DFT results

Formula; Symmetry; Functional; Remark; net magnetic moment [μB per formula unit]
rhombohedral Ca3GdCoO6; R-3c, #167; PBE+U; another spin order may be lower; 7.00
cubic K6Li16Au7; Fm-3m, #225; DFT-r2SCAN; -; 0.00
cubic Ru2MnSb; Fm-3m, #225; DFT-r2SCAN; -; 0.00
cubic MnCoNiGe; F-43m, #216; DFT-r2SCAN; -; 5.97
hexagonal NaPd6Sn4; P-6m2, #187; DFT-r2SCAN; -; 0.00
tetragonal ZnCdCu2F8; I422, #97; LDA+U; another spin order may be lower; 2.00
tetragonal Hf3TiZn4; P4/mmm, #123; DFT-r2SCAN; -; 0.00
MnZr2Se4; C2/m; DFT-r2SCAN; -; 0.00
MnFeNi2; Pmmm; RPBE; another spin order may be lower; 7.51
cubic FeCo3Rh4; Im-3m, #229; DFT-PBE; -; 13.61
hexagonal CuIn2SnO6; P-6m2, #187; DFT-r2SCAN; another spin order may be lower; 1.24
cubic Ca2NdRuO6; Fm-3m, #225; PBEsol+SOC; "doubtful; another spin order may be lower"; 0.94
orthorhombic nickel digermanide; Cmce, #64; DFT-r2SCAN; -; 0.00
tetragonal LiMg2AuAs2; I-42d, #122; DFT-HSE06; -; 0.00
hexagonal Sr3Co11B4; P6/mmm, #191; DFT-PBE; another spin order may be lower; 9.05
tetragonal SmOF; P4/nmm; DFT-r2SCAN; 4f moments left out; 0.00
monoclinic Ti5O8; C2/m, #12; DFT-r2SCAN; -; 0.00
hexagonal Ru5B2; P-6m2, #187; DFT-r2SCAN; -; 0.00
tetragonal Sr2CrF6; I4/mmm, #139; r2SCAN+U; -; 0.00
monoclinic Mn2Se3S; Pm, #6; r2SCAN+rVV10; -; 6.02
monoclinic molybdenum dioxide; P2_1/c, #14; SCAN; -; 0.00
rhombohedral Sc2GeTe; R-3m, #166; r2SCAN+rVV10; -; 0.00
tetragonal VNi2Si2; I4/mmm, #139; r2SCAN+SOC; another spin order may be lower; 1.11
triclinic AgPb2Au3S4; P-1, #2; optB86b-vdW; -; 0.00